DFT results

DFT (r2SCAN) predicts that PdHf2O6 (P-31c) has a volume of the conventional unit cell (Z = 2) of 211.9 Å³.
hybrid DFT (HSE06) gives Mg3Hg2Se5 (I-4m2) a volume of the conventional unit cell (20 atoms) of 552.0 Å³.
HSE06+D3(BJ) predicts that ZrSe5 (Cmcm) has a volume of the conventional unit cell of 589.5 Å³ and a number of formula units Z of 4.
DFT (r2SCAN) gives Ba3Au (R-3m) a volume of the conventional unit cell (hexagonal axes) of 661.4 Å³, a number of atoms in the cell of 12 and a volume per atom of 55.11 Å³.
DFT (r2SCAN) gives Ba2HfO4 (I4/mmm) a volume of the conventional unit cell of 234.1 Å³ and a number of atoms in the cell of 14.
DFT (r2SCAN) predicts that Li2GaAlO4 (P2/m) has a volume of the conventional unit cell of 67.28 Å³ and a number of formula units Z of 1.
r2SCAN+SOC predicts that Mg6ZnSn (Amm2) has a volume of the conventional unit cell of 342.0 Å³ and a number of formula units Z of 2.
DFT-PBEsol predicts that LaBiAl2O6 (R32) has a volume of the conventional unit cell (hexagonal axes, 30 atoms) of 322.9 Å³ and a volume per atom of 10.76 Å³.
DFT-PBEsol gives MoMnCrO6 (P312) (remark: not the ground state; doubtful) a volume of the conventional unit cell (Z = 1) of 86.59 Å³.
PET-OMAD-S (machine-learned potential) gives cubic GeS (Fm-3m) a volume of the conventional unit cell (Z = 4) of 152.3 Å³.
DFT-PBE gives HfZr3O8 (Pmm2) a volume of the conventional unit cell of 256.3 Å³, a number of formula units Z of 1 and a volume per atom of 21.36 Å³.
DFT (r2SCAN) gives SrCeGe2O7 (C2) a volume of the conventional unit cell (22 atoms) of 333.7 Å³.
CHGNet 0.3.0 (machine-learned potential) gives Co5Ni (P2/m) a volume of the conventional unit cell (Z = 1) of 64.86 Å³.
vdW-DF3-opt2 gives Ba3Se (R-3m) a volume of the conventional unit cell (hexagonal axes) of 606.7 Å³ and a number of formula units Z of 3.
MACE-MPA-0 (machine-learned potential) predicts that MnIr2Ga4 (R-3m) has a volume of the conventional unit cell (hexagonal axes, Z = 3) of 323.3 Å³.
hybrid DFT (HSE06) gives BiInTe (Pnma) a volume of the conventional unit cell (Z = 4) of 432.4 Å³.
vdW-DF3-opt2 gives TlCuSe2 (I-42d) a volume of the conventional unit cell (16 atoms) of 415.5 Å³.
hybrid DFT (HSE06) gives ordered Ge0.5Si0.5S2 (I-4) a volume of the conventional unit cell (12 atoms) of 281.4 Å³.
PET-MAD-S 1.6 (machine-learned potential) predicts that Ge7C (P3m1) has a volume of the conventional unit cell (16 atoms) of 321.3 Å³.
r2SCAN+U gives Ca4Co3O9 (P1) a volume of the conventional unit cell (Z = 1) of 180.6 Å³ and a volume per atom of 11.29 Å³.
DFT (r2SCAN) gives CuAu6Al2 (Fmmm) a volume of the conventional unit cell (Z = 4) of 581.0 Å³.
r2SCAN+U gives MgMn2O4 (Pm) a volume of the conventional unit cell of 73.99 Å³ and a number of atoms in the cell of 7.
r2SCAN+rVV10 predicts that KIF4 (I4/mcm) has a volume of the conventional unit cell of 441.4 Å³, a number of atoms in the cell of 24 and a volume per atom of 18.39 Å³.
PET-OMAD-S (machine-learned potential) predicts that Hf4CN3 (C2/m) has a volume of the conventional unit cell (Z = 2) of 185.3 Å³.
LAK predicts that MnPdAl2 (P4/mmm) (remark: doubtful) has a volume of the conventional unit cell of 58.94 Å³ and a number of atoms in the cell of 4.
rev-vdW-DF2 gives Ta2WMo3C3N3 (P31m) a volume of the conventional unit cell (Z = 1) of 123.5 Å³ and a volume per atom of 10.29 Å³.
optB88-vdW predicts that In3GaNAs3 (P3m1) has a volume of the conventional unit cell (Z = 1) of 198.9 Å³.
r2SCAN+rVV10 predicts that Sn3I4Br2 (Fdd2) has a volume of the conventional unit cell (Z = 8) of 2839 Å³ and a volume per atom of 39.43 Å³.
DFT-PBEsol gives RbLiCoSe2 (I-4m2) (remark: not the ground state) a volume of the conventional unit cell (Z = 2) of 222.7 Å³.
PET-MAD-S 1.6 (machine-learned potential) predicts that Hg2Pb3SnS6 (P3m1) has a volume of the conventional unit cell (Z = 1) of 293.3 Å³.
DFT (r2SCAN) gives BaMg2Bi2 (P-3m1) a volume of the conventional unit cell (Z = 1) of 171.2 Å³.
r2SCAN+U predicts that Cu2Cd3O5 (C2/c) has a volume of the conventional unit cell of 478.0 Å³, a number of atoms in the cell of 40 and a volume per atom of 11.95 Å³.